Calculated properties

| Crystal | Symmetry | Theory | Result |
|---|---|---|---|
| orthorhombic BAl<sub>3</sub>P<sub>3</sub>Sb | Pmm2 | PET-MAD-S 1.6 (machine-learned potential) | volume of the unit cell 159.7 Å³; number of atoms in the cell 8; volume per atom 19.97 Å³ |
| trigonal Na<sub>2</sub>Ta<sub>2</sub>SeS<sub>3</sub> | P3m1 | PBEsol | cell volume 143.4 Å³; number of atoms in the cell 8 |
| rhombohedral ZrHf<sub>4</sub>N<sub>5</sub> | R-3m | PBE | unit cell volume (hexagonal axes) 352.7 Å³; number of formula units Z 3 |
| trigonal CrTiNbN<sub>3</sub> | P3m1 | PBEsol | cell volume (6 atoms) 56.53 Å³ |
| Mn3Ga4 | Immm | PBEsol | cell volume V 190.4 Å³; number of formula units Z 2 |
| orthorhombic CsAuHgTe<sub>2</sub> | Cmme | PBEsol | volume of the unit cell (Z = 4) 718.2 Å³ |
| tetragonal Rb<sub>2</sub>Li<sub>2</sub>SSe | P4mm | PBEsol | volume of the conventional unit cell 146.7 Å³; number of formula units Z 1 |
| monoclinic BaSrSc<sub>2</sub>Se<sub>6</sub> | Cm | optB88-vdW | conventional cell volume 587.0 Å³; number of atoms in the cell 20 |